Calculated properties

DFT (r2SCAN) run on spinel CdRh₂O₄ finished: net magnetization = 0.00 Bohr magnetons per atom